Simulation summary

When Ag3Au5S4 (P2/m, no. 10) is calculated with DFT-PBEsol, the cell volume V (Z = 1) is 251.2 Å³.
We ran SevenNet-0 (machine-learned potential) on RhNiCu (P3m1) and found that its volume of the conventional unit cell is 37.91 Å³ and its number of atoms in the cell is 3.
When ordered K1.5Rb0.5Al2As2O (P1, no. 1) is calculated with DFT-HSE06, the volume of the unit cell (14 atoms) is 324.5 Å³.
We ran r2SCAN+rVV10 on 2H-tungsten ditelluride (P6_3/mmc, no. 194) and found that its cell volume (Z = 2) is 154.1 Å³.
We ran DFT-PBEsol on Ta3Co5 (Cmmm) and found that its volume of the unit cell is 203.8 Å³ and its number of atoms in the cell is 16.
When BaCu2S2 (Pnma, no. 62) is calculated with DFT-r2SCAN, the cell volume is 384.4 Å³ and the number of atoms in the cell is 20.
We ran DFT-r2SCAN on La3Pd2In9 (Immm) and found that its unit-cell volume is 695.8 Å³, its number of formula units Z is 2 and its volume per atom is 24.85 Å³.
When polar orthorhombic zirconia is calculated with SevenNet-l3i5+D3(BJ) (machine-learned potential), the unit-cell volume (12 atoms) is 139.2 Å³.
We ran DFT-r2SCAN on m-Ni4B3 and found that its volume of the unit cell is 233.5 Å³, its number of formula units Z is 4 and its volume per atom is 8.340 Å³.
We ran DFT-r2SCAN on Mg2Ir2PdZn5 (P4/mbm, no. 127) and found that its volume of the conventional unit cell is 313.0 Å³ and its number of formula units Z is 2.
When Ta4GaGeC2 (P-6m2, no. 187) is calculated with DFT-r2SCAN, the cell volume V (Z = 1) is 113.4 Å³ and the volume per atom is 14.17 Å³.
When indium bismuthide (Immm, no. 71) is calculated with DFT-PBEsol, the volume of the conventional unit cell (4 atoms) is 115.9 Å³.
When In3N2As (Imm2, no. 44) is calculated with MACE-MPA-0 (machine-learned potential), the unit cell volume (Z = 2) is 233.9 Å³.
We ran PBE+U on GdOs2C2 (Fddd) and found that its volume of the unit cell is 565.2 Å³ and its number of atoms in the cell is 40.
We ran r2SCAN+rVV10 on C16H15ClN2O6 (P-1, no. 2) and found that its unit cell volume is 760.0 Å³, its number of formula units Z is 2 and its volume per atom is 9.500 Å³.
When LaSc2Mg3 (P4/mmm, no. 123) is calculated with DFT-PBEsol, the unit-cell volume is 149.2 Å³ and the number of atoms in the cell is 6.